Calculated properties

Q: What does r²SCAN give for Ba₂Pd₃ (Cmce, No. 64)?
A: The density of electronic states at εF is 0.22 per eV per atom.

Q: What does r²SCAN+rVV10 give for C₁₂H₈N₂O₉P₂VZn₂ (P-1, No. 2)?
A: The average atomic basin volume of oxygen from Bader analysis is 16.5 Å3.

Task: estimate the r²SCAN result for Cs2LiAsO4 (Cmc21) (remark: signs depend on the cell's orientation).
Answer: lattice contribution to the linear electro-optic coefficient r33 1.64 pm/V, lattice contribution to the linear electro-optic coefficient r13 -1.63 pm/V, lattice contribution to the linear electro-optic coefficient r51 -1.49 pm/V, lattice contribution to the linear electro-optic coefficient r42 0.32 pm/V and lattice contribution to the linear electro-optic coefficient r23 0.06 pm/V

Q: What does r²SCAN give for Cd₂Ge₇O₁₆ (P-4b2, No. 117)?
A: The ΔEf is -1.74 eV per atom.

Task: estimate the r²SCAN+rVV10 result for Re (0001)/MnPt (101).
Answer: interfacial work of separation 4.64 J m-2, shortest film–substrate distance 2.79 Å and junction contact potential 0.0806 eV

Q: What does r²SCAN give for NdMn2Si2 (I4/mmm)?
A: The compression modulus is 91 GPa.

Task: estimate the r²SCAN and PBEsol+U result for MnV₂Se₄ (C2/m, No. 12).
Answer: maximum polar-mode LO frequency ωLO 310 cm⁻¹

Task: estimate the HSE12s result for a S-for-Te substitution (S_{Te}) (next to 3 Sb) in a sheet of ScSbSe₂Te (substituted fraction x = 1/6).
Answer: calculated width of the largest electronic gap close to EF 1.424 eV and calculated HOMO-LUMO gap 1.424 eV

Task: estimate the r²SCAN result for Mg₄Hf₄Cu₃AgIn₄ (P-43m, No. 215).
Answer: theoretical density 8.583 g/cm3, average nearest-neighbor distance 2.888 Å, a 6.720 Å and avg. NN distance at the In site (8 neighbors) 2.910 Å

Task: estimate the r²SCAN result for a P-for-S substitution (P_{S}) in ZnGa₂S₄ (P-42m, No. 111) (substituted fraction x = 1/16).
Answer: calculated width of the largest electronic gap close to EF 1.123 eV and calculated HOMO-LUMO gap 1.123 eV

Task: estimate the r²SCAN+rVV10 result for Ba4IrI2Br (P2/m).
Answer: EFG Vzz (Br) -4.06 ×10²¹ V/m², EFG asymmetry parameter η at the Br site 0.07, abs(CQ) for Br 30.3 MHz and highest zero-field quadrupole resonance frequency of the Br nuclei 15.2 MHz

Q: What does r²SCAN+rVV10 give for Cd(BF₄)Br (C2/m, No. 12)?
A: The number of 4d electrons per cadmium atom in filled states is 10, the occupied Cd 4d band centre relative to the VBM is -6.73 eV, the number of 2p electrons per boron atom in filled states is 0.8, the occupied B 2p band centre relative to the VBM is -6.62 eV, the number of 4p electrons per bromine atom in filled states is 5.5 and the occupied Br 4p band centre relative to the VBM is -0.74 eV.

Q: What does r²SCAN shifted to the HSE06 gap+SOC give for LaBi₃Se₆ (P2₁/m, No. 11)?
A: The long-wavelength refractive index is 3.65, the clamped-ion dielectric permittivity ε(∞) is 13.3, the real part of the complex refractive index at 589 nm is 4.35, the long-wavelength birefringence is 0.142, the birefringence at a wavelength of 589 nm is 0.446 and the direct-transition absorption onset at α = 1 × 10⁴ cm⁻¹ is 1.07 eV.

Task: estimate the r²SCAN result for Y₅Ir (C2/m, No. 12).
Answer: bare plasma frequency ωpl 2.28 eV, Fermi-surface rms average of vF 2.99 ×10⁵ m/s, ρλ 30.7 ×10⁻¹⁶ Ω m², minimum unscreened plasma frequency 1.68 eV, maximum Drude plasma frequency 2.95 eV and ρ × λ (best axis) 20.1 ×10⁻¹⁶ Ω m²

Task: estimate the r²SCAN+rVV10 result for Na2CeNdSe4 (P2/m).
Answer: electron density-of-states effective mass 0.82 m₀, effective density of states for electrons at T = 300 K 1.9e+19 cm^-3, energy difference from the first conduction band to the next with the same spin 0.00 eV, separation between Ec↑ and Ec↓ 0.08 eV, hole density-of-states effective mass 16 m₀ and effective DOS Nv (T = 300 K) 1.6e+21 cm^-3

Task: estimate the SCAN+rVV10 result for the (11-20) surface of Ta2RuNiSi2 (R3m) (4.1 Å film).
Answer: conduction band minimum below the vacuum level 4.34 eV

Q: What does r²SCAN give for Cd₂ScSbO₆ (R3, No. 146)?
A: The compression modulus is 168 GPa.

Task: estimate the GGA-PBEsol result for BaTa₂F₆ (P-31m, No. 162).
Answer: min. optical phonon freq. at Γ (imag. as negative) 83.61 cm⁻¹

Q: What does PBEsol+D3(BJ) give for NaAlPH (P63mc)?
A: The calculated width of the largest electronic gap close to EF is 2.150 eV and the calculated HOMO-LUMO gap is 2.150 eV.

Q: What does r²SCAN give for Hf₅ZrN₅ (C2/m, No. 12)?
A: The ε″ (interband, 0.5 eV) is 84, the ε″ (interband, 0.75 eV) is 61, the ε″ (interband, 1 eV) is 40, the ε″ (interband, 1.25 eV) is 30, the ε″ (interband, 1.5 eV) is 26 and the ε″ (interband, 2 eV) is 17.

Task: estimate the r²SCAN result for La₂EuSi₂ (P4/mbm, No. 127).
Answer: ΔEf -0.70 eV per atom

Task: estimate the r²SCAN+rVV10 shifted to the HSE06 gap result for C5H9Br4FeN2 (P21).
Answer: direct-transition absorption onset at α = 1 × 10⁴ cm⁻¹ 3.15 eV, calculated absorption edge offset above Eg 0.03 eV, direct-transition absorption onset at α = 10 × 10⁴ cm⁻¹ 3.42 eV, α at 589 nm (direct transitions only) 0.00 per μm and limiting efficiency of a 0.5-micrometre-thick solar cell based on the direct absorption spectrum 3.1 %

Q: What does evGW0@r²SCAN give for RbScGaF7 (Immm)?
A: The calculated band-gap energy is 10.04 eV.

Q: What does r²SCAN+U give for Cs4Li2Cu4CoAlF24 (P2/m)?
A: The modulus of rigidity (G) is 29 GPa and the tensile modulus is 74 GPa.

Q: What does r²SCAN+rVV10 give for Ba₂MgSnS₅ (Cmc2₁, No. 36) (at a temperature of 300 K)?
A: The median mean free path of heat carriers is 8.4 nm, the median group velocity of heat-carrying phonons is 1.9 km/s and the κ-weighted median phonon relaxation time is 4.5 ps.

Task: estimate the band alignment in G0W0 (on r²SCAN's bands) result for the (001) surface of LaBiO2I2 (Pmma).
Answer: E_vac − E_VBM (G0W0, lowest-energy surface) 7.81 eV and surface electron affinity χ at the G_0W_0 level 3.69 eV

Task: estimate the HSE result for Tl₂O (R-3m, No. 166).
Answer: HSE06 hole DOS mass 2.48 m₀, n-type DOS effective mass md* at the HSE06 level 0.65 m₀, valence band complexity factor Nv*K* from HSE06 26.2, HSE06 hole effective mass along the lightest direction 0.26 m₀, HSE06-calculated hole mass mh along the highest-mass direction 0.32 m₀ and minimum same-k energy spacing between the topmost valence band and the next near the valence band maximum in HSE06 0.53 eV

Q: What does HSE give for Bi₆Ti₃TeO₁₈ (P1, No. 1)?
A: The calculated band-gap energy is 3.75 eV.

Task: estimate the r²SCAN result for HfTiRh₂ (P4/mmm, No. 123) (remark: metallic, and in good metals electrons carry most of the heat).
Answer: Pugh's ratio B/G 3.75, vl 4.88 km/s, transverse elastic wave velocity vt 2.17 km/s, mean sound velocity vm 2.44 km/s, Debye characteristic temperature 290 K and minimum phonon thermal conductivity 0.81 W m-1 K-1

Q: What does r²SCAN+rVV10 give for RuBrF₃ (Cmmm, No. 65)?
A: The ⟨μ_spin(Ru)⟩ including induced moments is 2 μB.

Q: What does r²SCAN give for Rh₂Zn₃Ga₂ (C2/m, No. 12)?
A: The ε1 at 633 nm is 6.3 and the absorptive part ε2 of the complex permittivity for 633 nm light is 16.

Q: What does r²SCAN give for V₃Cr₂Ru (P4/mmm, No. 123)?
A: The ρλ along the worst axis is 15.4 ×10⁻¹⁶ Ω m² and the degree of transport spin polarisation is -22 %.